First-principles data

Task: estimate the HSE06 result for a F interstitial in 4M-yttrium selenide fluoride.
Answer: transition level above valence band (+1/-1) 0.85 eV and transition level below conduction band (+1/-1) 2.20 eV

Task: estimate the DD-RSH-CAM result for a Mg dopant on a Sc site in Sc₂TeSe₂ (space group Immm).
Answer: transition level above valence band (0/-1) 0.00 eV and transition level below conduction band (0/-1) 1.52 eV

Q: What does HSE06 give for a Cd vacancy defect in ordered Cd₀.₂₅Zn₀.₇₅Se (space group Amm2)?
A: The transition level above valence band (-1/-2) is 0.80 eV and the transition level below conduction band (-1/-2) is 1.23 eV.

Q: What does r²SCAN+rVV10 with HSE06 band edges give for a P dopant on a Se site in La₁₀Se₁₉ (space group P4₂/n) (at (x, y, z) = (0.07, 0.61, 0.75), Wyckoff 8g) (remark: further charges may be stable)?
A: The transition level above valence band (+1/-1) is 0.27 eV and the transition level below conduction band (+1/-1) is 0.78 eV.

Task: estimate the r²SCAN with HSE06 band edges result for a S vacancy defect in ordered Sc₂Se₀.₅S₂.₅ (space group C2/m) (Wyckoff site 4i, x = 0.34, y = 0, z = 0.67) (remark: further charges may be stable).
Answer: transition level above valence band (+2/+1) 0.92 eV, transition level below conduction band (+2/+1) 0.07 eV, transition level above valence band (+1/0) 0.97 eV and transition level below conduction band (+1/0) 0.02 eV

Task: estimate the r²SCAN+rVV10 with HSE06 band edges result for a Se-on-Mo antisite defect in 2H-molybdenum sulfoselenide (remark: further charges may be stable).
Answer: transition level above valence band (0/-1) 0.71 eV, transition level below conduction band (0/-1) 0.65 eV, transition level above valence band (-1/-2) 1.27 eV and transition level below conduction band (-1/-2) 0.09 eV

Task: estimate the r²SCAN with HSE06 band edges result for a vanadium vacancy defect in alpha-magnesium pyrovanadate (4e site (0.36, 0.74, 0.03)) (remark: further charges may be stable).
Answer: transition level above valence band (+2/+1) 1.00 eV, transition level below conduction band (+2/+1) 3.78 eV, transition level above valence band (+1/0) 1.02 eV, transition level below conduction band (+1/0) 3.76 eV, transition level above valence band (0/-1) 3.14 eV and transition level below conduction band (0/-1) 1.64 eV

Q: What does r²SCAN with HSE06 band edges give for an O interstitial in sinoite (disilicon dinitride oxide) (remark: further charges may be stable)?
A: The transition level above valence band (0/-2) is 2.98 eV and the transition level below conduction band (0/-2) is 3.63 eV.

Q: What does HSE06 give for an O vacancy defect in Ba₂OTe (space group P4/nmm) (remark: further charges may be stable)?
A: The transition level above valence band (+2/+1) is 1.64 eV and the transition level below conduction band (+2/+1) is 0.97 eV.

Task: estimate the HSE06 result for an Ag-on-Sb antisite defect in AgGeSbO₅ (space group C2/c) (remark: further charges may be stable).
Answer: transition level above valence band (-1/-2) 1.08 eV and transition level below conduction band (-1/-2) 1.02 eV

Q: What does r²SCAN with HSE06 band edges give for a Zr vacancy defect in monoclinic zirconium oxide?
A: The transition level above valence band (+1/0) is 0.93 eV and the transition level below conduction band (+1/0) is 4.27 eV.

Task: estimate the HSE06 result for P vacancy in Mg2Sn2As3P (space group C2).
Answer: transition level above valence band (+1/0) 0.70 eV, transition level below conduction band (+1/0) 0.79 eV, transition level above valence band (0/-1) 0.88 eV and transition level below conduction band (0/-1) 0.61 eV

Q: What does r²SCAN+rVV10 with HSE06 band edges give for a Cr dopant on an In site in cubic indium monoarsenide (space group F-43m)?
A: The transition level above valence band (+1/0) is 0.15 eV and the transition level below conduction band (+1/0) is 0.27 eV.
As measured, InAs (F-43m) has a defect level below the conduction band of 160 meV (for Cr, donor).

Task: estimate the r²SCAN with HSE06 band edges result for an Y vacancy defect in fergusonite yttrium orthotantalate (space group C2/c).
Answer: transition level above valence band (-2/-3) 1.38 eV and transition level below conduction band (-2/-3) 4.33 eV

Q: What does r2SCAN give for the Al-S pair (Al(Si)–S(Si)) in diamond cubic elemental silicon?
A: The transition level above valence band (+1/0) is 0.58 eV.

Q: What does HSE06 give for interstitial H in Ba3(PO4)2 (space group R-3m)?
A: The transition level above valence band (+1/-1) is 4.82 eV and the transition level below conduction band (+1/-1) is 2.18 eV.

Task: estimate the r²SCAN with HSE06 band edges result for a B vacancy defect in Tm₃B₅O₁₂ (space group Pmna) (Wyckoff site 8i, x = 0.2, y = 0.47, z = 0.15) (remark: 4f levels left out).
Answer: transition level above valence band (+2/+1) 0.50 eV, transition level below conduction band (+2/+1) 6.67 eV, transition level above valence band (+1/-1) 1.48 eV, transition level below conduction band (+1/-1) 5.68 eV, transition level above valence band (-1/-2) 2.07 eV and transition level below conduction band (-1/-2) 5.10 eV

Q: What does r²SCAN with HSE06 band edges give for Ca on Si's site in α-Si3N4 (space group P31c) (site 6c at 0.08 0.51 0)?
A: The transition level above valence band (-1/-2) is 3.13 eV and the transition level below conduction band (-1/-2) is 3.00 eV.

Task: estimate the r²SCAN+rVV10 with HSE06 band edges result for interstitial H in NbSeCl₃ (space group P2/c).
Answer: transition level above valence band (+1/0) 0.84 eV, transition level below conduction band (+1/0) 0.97 eV, transition level above valence band (0/-1) 1.31 eV and transition level below conduction band (0/-1) 0.50 eV

Q: What does HSE06 give for a F dopant on an O site in indium tellurate (space group P321) (at (x, y, z) = (0.13, 0.59, 0.27), Wyckoff 6g) (remark: further charges may be stable)?
A: The transition level above valence band (+1/0) is 3.06 eV and the transition level below conduction band (+1/0) is 0.03 eV.

Task: estimate the DD-RSH-CAM result for a Cr dopant on a Sc site in Li₂ScIO₆ (space group R3).
Answer: transition level above valence band (+3/+2) 0.06 eV, transition level below conduction band (+3/+2) 6.46 eV, transition level above valence band (+2/+1) 1.04 eV, transition level below conduction band (+2/+1) 5.48 eV, transition level above valence band (+1/0) 1.17 eV and transition level below conduction band (+1/0) 5.35 eV

Task: estimate the HSE06 result for a N dopant on an O site in silver zinc phosphate (space group P2₁/c) (4e site (0.48, 0.54, 0.72)) (remark: further charges may be stable).
Answer: transition level above valence band (0/-1) 2.00 eV and transition level below conduction band (0/-1) 1.60 eV

Task: estimate the r2SCAN result for B on Ga's site next to C on Ga's site in wurtzite GaN (space group P63mc).
Answer: transition level above valence band (+2/+1) 0.08 eV

Q: What does HSE06 give for a S vacancy defect in BaAl₄S₇ (space group Pmn2₁) (Wyckoff position 2a (0, 0.86, 0.52)) (remark: further charges may be stable)?
A: The transition level above valence band (+2/0) is 1.68 eV and the transition level below conduction band (+2/0) is 2.47 eV.